DFT results

Crystal, Space group, Case, Theory, Result
magnesium indium chloride (MgInCl3), Pnma, -, the Bethe-Salpeter equation (on r2SCAN's bands), "Bethe-Salpeter binding energy Eb of the first singlet exciton 0.463 eV; energy of the first bright exciton relative to the lowest singlet exciton 0.000 meV; splitting between the lowest singlet and the first non-dark singlet 0.000 meV; total oscillator strength of the lowest bright exciton 1.30 per nm³; f_osc (first bright exciton, optimal polarization) 3.9 per nm³"
cesium tungsten oxide (Cs2W2O7), R-3m, gap: G0W0, the Bethe-Salpeter equation (on r2SCAN's bands), "Bethe-Salpeter binding energy Eb of the first singlet exciton 3.294 eV; energy of the first bright exciton relative to the lowest singlet exciton 320 meV; splitting between the lowest singlet and the first non-dark singlet 0.000 meV; total oscillator strength of the lowest bright exciton 0.21 per nm³; f_osc (first bright exciton, optimal polarization) 0.6 per nm³; singlet–triplet energy gap ΔEST 473.4 meV"